Q: What does SCAN give for GaNb4S8 (space group F-43m)?
A: The net moment is 0.00 μB/formula unit.